At the PBEsol level, O3-NaScO2 (remark: doubtful) shows a hole mass (harmonic mean over directions) of 0.973 m_e. In experiments on NaIO4 (I41/a), the formation enthalpy is -429.28 kJ/mol (298 K). According to PBE, tetragonal scheelite NaIO4 has an energy of formation of -0.6 eV/atom. According to r²SCAN with independent particles and HSE06's gap, where absorption reaches 1 per μm, LiSr2ReO6 (space group R-3) has a photon energy at which absorption reaches 1 per μm of 3.65 eV. According to r²SCAN+rVV10, ThMnAsN (space group P4/nmm) has a density of 8.34 g/cm³, an energy above competing phases of -158 meV/atom and a cohesive energy of 5.87 eV/atom.